r2SCAN meta-GGA predicts that AgS$_2$Sc (space group I-42d, No. 122) has a formation energy per atom of -1.32 eV/atom.

r2SCAN meta-GGA predicts that C15b LaMgNi$_4$(111) (terminated by half a layer of Mg over Ni) has a work function φ of 3.62 eV.

r2SCAN meta-GGA gives N$_2$SY$_3$ (space group P-3m1, No. 164) a 4d-projected local density of states at the Fermi level per eV per yttrium atom of 0.31, a 2p-projected local density of states at the Fermi level per eV per nitrogen atom of 0.033 and a 3p-projected local density of states at the Fermi level per eV per sulfur atom of 0.038.

r2SCAN+rVV10 gives gallium(II) selenide (GaSe) (space group C2/m, No. 12) (T/K = 300) a v$_{median}$ of heat carriers along the axis of smallest κ of 0.84 km/s and a median heat-carrier lifetime in the least thermally conductive direction of 58 ps.